Computed values

compound & symmetry & theory & result \\
\hline
Ta$_{4}$CN & No. 12 & r2SCAN meta-GGA & ε′(633 nm) 1.6; imaginary permittivity ε″ at 633 nm 20 \\
Cs$_{2}$CaI$_{2}$Cl$_{2}$ & No. 139 & r²SCAN+D3(BJ) & calculated electronic band gap 4.62 eV \\